LuTiVB6 (space group P-6m2); DFT-r2SCAN; magnetic moment 0.00 μB/formula unit
Mn3Co4Ge (space group I4/mmm); DFT-r2SCAN; magnetic moment 15.50 μB/formula unit
Sr₃Ir₂O₈ (space group P6̄2c); DFT-r2SCAN; magnetic moment 0.00 μB/formula unit
BiScO₂ (space group R3̄m); DFT-r2SCAN; magnetic moment 0.00 μB/formula unit
YbPd₃B (space group Pm3̄m); DFT-r2SCAN; magnetic moment 0.00 μB/formula unit
La₃Te₂I₅ (space group P2₁/m); DFT-r2SCAN; magnetic moment 0.00 μB/formula unit
MnGe3SSe3 (space group Cm); TPSSh (remark: not the ground state); magnetic moment 5.00 μB/formula unit
Mg10PdNi3 (space group P63/mmc); DFT-PBE; magnetic moment 0.00 μB/formula unit
dibarium nitride (Ba₂N) (space group P6₃mc); r²SCAN+rVV10; magnetic moment 0.00 μB/formula unit
V₂Ti₂O₇ (space group P1̄); DFT-r2SCAN (remark: other calculations of this phase find no net moment); magnetic moment 4.00 μB/formula unit
Ga₁₅PbSnSb₁₅ (space group Cm); HSEsol; magnetic moment 0.00 μB/formula unit
GaMoO₃ (space group R3̄); r²SCAN+U; magnetic moment 0.00 μB/formula unit
Mo₃S₆Br₂ (space group Amm2); r²SCAN+D4; magnetic moment 0.00 μB/formula unit
CuPdS2 (space group P42/mmc); DFT-r2SCAN; magnetic moment 0.00 μB/formula unit
Ga₂Al₃Ge₃Te₄ (space group Pmn2₁); optB86b-vdW; magnetic moment 0.00 μB/formula unit
Mg₁₄CrSn (space group Amm2); DFT-r2SCAN; magnetic moment 0.00 μB/formula unit